FeAlSi in I4mm; r2SCAN meta-GGA; average Bader volume of Fe 14.8 Å^3; average Bader volume of Al 5.3 Å^3; average Bader volume of Si 16.0 Å^3
Ba2CuGa3Sn4 in P-4m2; r2SCAN meta-GGA; average Bader volume of Ba 28.0 Å^3; average Bader volume of Cu 19.7 Å^3; average Bader volume of Ga 22.4 Å^3; average Bader volume of Sn 29.9 Å^3
NaBi(IO3)4 in Cc; r2SCAN+rVV10; average Bader volume of Na 8.7 Å^3; average Bader volume of Bi 16.6 Å^3; average Bader volume of I 16.5 Å^3; average Bader volume of O 15.3 Å^3
TiTaAlC in P63mc; r2SCAN meta-GGA; average Bader volume of Ti 10.0 Å^3; average Bader volume of Ta 15.0 Å^3; average Bader volume of Al 19.3 Å^3; average Bader volume of C 11.8 Å^3